| Formula | Space group | Method | Cell volume V (4 atoms) [Å³] |
|---|---|---|---|
| SnSi3 | P3m1 | PET-MAD-S 1.6 (machine-learned potential) | 94.28 |